Simulation summary

B2 FeCo (Pm-3m)
functional: EAM (force field)
volume of the unit cell: 22.75 Å³
number of formula units Z: 1
volume per atom: 11.37 Å³

RbS2SeTi (P-1)
functional: r2SCAN+rVV10
volume of the unit cell: 264.8 Å³
number of atoms in the cell: 10

Co2Pr2S8Si (Cmc2_1)
functional: DFT-PBE
volume of the unit cell: 1064 Å³
number of formula units Z: 4

As4NiZr2 (P-4m2)
functional: OFR2
volume of the unit cell: 123.8 Å³
number of formula units Z: 1

α-AlF3 (R-3c)
functional: PBEsol+D3(BJ)
volume of the unit cell (hexagonal axes, 24 atoms): 243.5 Å³

NaSSbSe (R3m)
functional: DFT-PBE
volume of the unit cell (hexagonal axes, 12 atoms): 298.1 Å³

K2Co(SeO3)2 (C2/m)
functional: r2SCAN+U
volume of the unit cell: 373.8 Å³
number of formula units Z: 2

Sn3Ge5 (Pm)
functional: GFN1-xTB (tight binding)
volume of the unit cell: 435.2 Å³
number of atoms in the cell: 16
volume per atom: 27.20 Å³

Mg4Mo2O9 (C2/c)
functional: r2SCAN+rVV10
volume of the unit cell (60 atoms): 631.2 Å³

rock-salt strontium monoselenide (Fm-3m)
functional: AM05
volume of the unit cell: 241.2 Å³
number of formula units Z: 4

Nd2O4Pd (Cmce)
functional: DFT-r2SCAN
volume of the unit cell (Z = 4): 405.2 Å³

La4Po3Te (Pm-3m)
functional: BEEF-vdW
volume of the unit cell: 294.0 Å³
number of formula units Z: 1